When NaCuHf2Se5 (space group Cmcm) is calculated with r²SCAN, the electron effective mass is 0.66 electron masses.
When Ba$_5$Hf$_4$Se$_{13}$ (space group I4/mmm) is calculated with r²SCAN, the electron effective mass is 0.25 electron masses.